First-principles data

Within r²SCAN shifted to the HSE06 gap, orthorhombic magnesium selenate (MgSeO4) (space group Cmce) is found to have a n_a(589 nm) of 1.71, a refractive index along the b axis at 589 nm of 1.74 and an index of refraction along c at a wavelength of 589 nm of 1.82.
A 2D form of trigonal chromium selenide bromide (CrSeBr) (space group P3m1) (1-layer) was studied in r²SCAN+rVV10, where its cleaving energy equals 0.3 J/m2.
orthorhombic YPt3Al5 (space group Pnma) was studied in r2SCAN meta-GGA, where its density of states at the Fermi level equals 0.31 per eV per atom.
Within r2SCAN meta-GGA, monoclinic K2Fe2CrSe4 (space group C2/m) is found to have a formation energy relative to the convex hull of 41 meV/atom, a cohesive energy of 3.61 eV/atom and a density ρ of 4.38 g/cm³.